First-principles data

compound  symmetry  case  theory  remark  result
ZrMo2CrN4  No. 156  -  DFT (r2SCAN)  doubtful: two programs disagree under PBEsol  lattice constant c 11.09 Å; mean distance from the Zr site to its 6 nearest neighbours 2.302 Å
Ni2AuZn3  No. 123  -  DFT (r2SCAN)  -  formation energy -0.23 eV/atom
La3Ir2B2N3  No. 139  neutral missing nitrogen atom, N-rich  DFT (PBEsol)  -  formation energy 2.49 eV
Y2SnC  No. 194  -2.4% uniaxial strain along [11-20]  DFT (r2SCAN)  -  lattice constant a 3.633 Å; lattice constant c 15.77 Å; density 5.773 g/cm³; mean distance to the nearest neighbour 2.681 Å; shortest distance from Sn to its first shell of neighbours 3.329 Å; longest distance from Sn to its first shell of neighbours 3.633 Å
Na5AuO2Se  No. 123  -  DFT (r2SCAN)  -  theoretical least direct gap with spin-orbit coupling 2.12 eV
LiAmW2O8  No. 13  -  DFT (r2SCAN)  -  energy above hull 10 meV/atom; cohesive energy 6.15 eV/atom; density 8.05 g/cm³; formation energy with spin-orbit coupling -2.600 eV/atom
FeCo2B  No. 62  -0.5% biaxial strain in the (100) plane  DFT (r2SCAN)  -  density of states within about 0.4 eV of the Fermi level 0.694 states/eV per atom; spin polarisation near the Fermi level -60.09 %; largest spin moment on one atom 2.743 μB
Na2BaVSe4  I-42m  -  r2SCAN+rVV10  -  formation energy -1.36 eV/atom
κ-Ga2O3  Pna21  electrons  HSE06 with spin–orbit coupling  -  Seebeck coefficient at 300 K (doping 1e+18 per cm³) -325 μV/K; Seebeck coefficient at 300 K (doping 1e+19 per cm³) -144 μV/K; Seebeck coefficient at 300 K (doping 1e+20 per cm³) -38 μV/K
ErMoO4Br  No. 2  -  DFT (r2SCAN)  -  hydrostatic bulk modulus 55.9 GPa
Mg3Pt12Cu  P4/mmm  -  DFT (r2SCAN)  -  states at Fermi level with spin-orbit coupling 0.83 per eV per atom; cohesive energy with spin-orbit coupling 4.90 eV/atom
CsAgAlF6  No. 62  -  DFT (r2SCAN)  -  electrons per atom (filled shells, Cs 5p) 5.9; band centre from the valence band top (filled shells, Cs 5p) -5.34 eV; electrons per atom (filled shells, Ag 4d) 9.3; band centre from the valence band top (filled shells, Ag 4d) -2.23 eV; electrons per atom (filled shells, Al 3p) 0.5; band centre from the valence band top (filled shells, Al 3p) -4.43 eV
PbHgTi2O6  C2/c  -  DFT (r2SCAN)  -  electrons per atom (filled shells, Pb 6s) 1.9; band centre from the valence band top (filled shells, Pb 6s) -5.23 eV; electrons per atom (filled shells, Pb 6p) 0.8; band centre from the valence band top (filled shells, Pb 6p) -3.26 eV; electrons per atom (filled shells, Hg 5d) 9.7; band centre from the valence band top (filled shells, Hg 5d) -6.00 eV
SrCd3(CO3)4  No. 155  -  DFT (r2SCAN)  -  electron density of states mass 0.75 m_e; effective density of conduction states at 300 K 1.6e+19 per cm³; distance to the next conduction band 1.85 eV; hole mass 3.1 m_e; hole density of states mass 3.1 m_e; effective density of valence states at 300 K 1.4e+20 per cm³
C28H24O4S4  P-1  -  r2SCAN+rVV10  -  energy above hull 205 meV/atom; cohesive energy 5.02 eV/atom; density 1.49 g/cm³
Sc7C2Cl10  No. 12  -  DFT (r2SCAN)  -  states at the Fermi level per eV per atom of its element (Sc 3d) 0.56; states at the Fermi level per eV per atom of its element (C 2p) 0.026; states at the Fermi level per eV per atom of its element (Cl 3p) 0.023